DFT results

crystal & symmetry & functional & result & expt. \\
\hline
Ag2SrBaH6 & C2/c & DFT (r2SCAN) & electron effective mass along b 0.39 m0; effective electron mass at 18° to the [101] direction 0.59 m0; effective electron mass at 2° to the [10−1] direction 1.2 m0 & - \\
NaPd6Si4 & P-6m2 & DFT (r2SCAN) & free-carrier plasma frequency 3.47 eV; rms electron group velocity at E_F 5.01 ×10⁵ m/s; ρ_0λ product 22.5 ×10⁻¹⁶ Ω m²; smallest principal plasma frequency 3.09 eV; maximum plasma frequency 4.14 eV; ρ × λ (best axis) 16.1 ×10⁻¹⁶ Ω m² & - \\
Ce(001) on Nb2C(01−11) (anti-CdI2 structure) & - & r2SCAN+rVV10 & reversible work per unit area to separate the interface into two free surfaces 3.09 J/m^2; adhesion energy W_ad (capped at twice the metal's surface energy) 2.92 J/m^2; contact angle 0 degrees; film–substrate separation 2.44 angstrom & - \\
chalcopyrite cadmium silicon diphosphide & - & DFT (r2SCAN) & bulk elastic modulus 83 GPa & bulk modulus = 97 GPa (chalcopyrite) \\